DFT results

Calculations on Cl2 Mn2 O1 (I4/mmm) with r2SCAN+U yield a mass density of 3.30 g/cm^3 and an energy above the convex hull of competing phases of 120 meV atom⁻¹.
Calculations on Al2 N1 P1 (P3m1) with LDA (remark: without LO-TO splitting) yield a highest optical phonon frequency at Γ of 659 cm^-1.
With PBEsol with the coupling to phonons, we obtain for θ-CuGa$_{2}$ an electronic specific heat coefficient γ of 2.41 mJ/(mol K²).
Calculations on Au1 C1 Hf2 (P6$_{3}$/mmc) with PBEsol yield a net spin moment of 0.00 μ_B/atom.